Computed values

We ran PBE on In4AlP5 (R3m) and found that its conventional cell volume (hexagonal axes) is 757.2 Å³ and its number of formula units Z is 3.
When cubic Cl3Cr (Pm-3m) is calculated with r2SCAN (remark: not the ground state), the conventional cell volume (Z = 1) is 103.8 Å³.
When Ga2AlSb3 (Cc) is calculated with r2SCAN, the conventional cell volume is 697.9 Å³, the number of atoms in the cell is 24 and the volume per atom is 29.08 Å³.
We ran r2SCAN on monoclinic Al3HNa4O14Si3 (Cc) and found that its conventional cell volume is 1367 Å³ and its number of formula units Z is 4.
We ran MACE-MPA-0+D3(BJ) (machine-learned potential) on orthorhombic CdGeLi2O4 (C2221) and found that its conventional cell volume (32 atoms) is 401.2 Å³ and its volume per atom is 12.54 Å³.
When tetragonal IrPt2Ti (P4/mmm) is calculated with r2SCAN+SOC, the conventional cell volume (4 atoms) is 58.84 Å³.
We ran PBEsol on hR24-B3W and found that its conventional cell volume (hexagonal axes, 24 atoms) is 217.7 Å³.
When MgCdSe2 (Cm) is calculated with r2SCAN, the conventional cell volume is 440.2 Å³ and the number of formula units Z is 4.
We ran r2SCAN on cubic Cu2GaTi (Fm-3m) and found that its conventional cell volume is 212.5 Å³ and its number of atoms in the cell is 16.
We ran optB88-vdW on cubic CaCoH6Na (F-43m) and found that its conventional cell volume (36 atoms) is 332.6 Å³.
We ran PBEsol on cubic Li2S and found that its conventional cell volume (12 atoms) is 180.8 Å³ and its volume per atom is 15.07 Å³.
We ran r2SCAN on tetragonal BiDyO8V2 (I-4m2) and found that its conventional cell volume (Z = 2) is 332.8 Å³.
When orthorhombic MoW (Cmmm) is calculated with PBE, the conventional cell volume is 63.98 Å³ and the number of formula units Z is 2.
When tetragonal Cs4F2P2V (I4/mmm) is calculated with r2SCAN, the conventional cell volume is 1304 Å³ and the number of formula units Z is 4.
We ran EAM (force field) on cubic AgAl4Ni3 (Im-3m) and found that its conventional cell volume is 233.6 Å³ and its number of atoms in the cell is 16.
We ran r2SCAN on tetragonal BSiV (I41/amd) and found that its conventional cell volume (Z = 8) is 238.3 Å³.